{"formula": "amorphous B30W70", "xc": "DFT (r2SCAN)", "remark": "a learned potential made the glass; this method failed its lab check", "κ_total(600 K) [W/m-K]": 9.99}
{"formula": "amorphous Ti62N26Zn12", "xc": "DFT (r2SCAN)", "remark": "a learned potential made the glass; some cells are partly ordered; this method failed its lab check", "κ_total(600 K) [W/m-K]": 7.00}
{"formula": "amorphous Cu90Hf10", "xc": "DFT (r2SCAN)", "remark": "a learned potential made the glass; some cells are partly ordered; this method failed its lab check", "κ_total(600 K) [W/m-K]": 17.1}